Simulation summary

Hf2RuZn (P4/mmm) | r2SCAN | stiffness coefficient c11 291 GPa | stiffness coefficient c12 102 GPa | stiffness coefficient c13 114 GPa | stiffness coefficient c33 214 GPa | stiffness coefficient c44 84.9 GPa | stiffness coefficient c66 91.1 GPa